DFT results

Calculations on VRh2Pt8 in C2/m with r2SCAN yield a field gradient Vzz (Rh) of 1.45 ×10²¹ V/m².

With r2SCAN, we obtain for HfRhCuZn in I-4m2, no. 119 a field gradient Vzz (Cu) of -1.02 ×10²¹ V/m², a field gradient's asymmetry (Cu) of 0.00, a quadrupole coupling size (Cu) of 5.42 MHz, a highest NQR line (Cu) of 2.71 MHz, a field gradient Vzz (Zn) of 0.12 ×10²¹ V/m² and a field gradient's asymmetry (Zn) of 0.00.

With r2SCAN, we obtain for WNiP2 in P63/mmc, no. 194 a field gradient Vzz (W) of -9.42 ×10²¹ V/m², a field gradient's asymmetry (W) of 0.00, a field gradient Vzz (Ni) of -2.15 ×10²¹ V/m², a field gradient's asymmetry (Ni) of 0.00, a quadrupole coupling size (Ni) of 8.41 MHz and a highest NQR line (Ni) of 4.21 MHz.

Calculations on CsYUSe5 in Cmcm, no. 63 with r²SCAN+rVV10 yield a field gradient Vzz (Cs) of 5.02 ×10²¹ V/m², a field gradient's asymmetry (Cs) of 0.75, a quadrupole coupling size (Cs) of 0.416 MHz, a highest NQR line (Cs) of 0.084 MHz, a field gradient Vzz (Y) of 4.15 ×10²¹ V/m² and a field gradient's asymmetry (Y) of 0.31.